{"formula": "Pd2CuAu", "sg": "R-3m", "xc": "DFT-r2SCAN", "R(450 nm) [%]": 58, "R(550 nm) [%]": 64, "R(633 nm) [%]": 66, "R(650 nm) [%]": 67}
{"formula": "In5La2Ni4", "sg": "Fmmm, orthorhombic", "xc": "DFT-r2SCAN", "R(450 nm) [%]": 53, "R(550 nm) [%]": 50, "R(633 nm) [%]": 53, "R(650 nm) [%]": 54}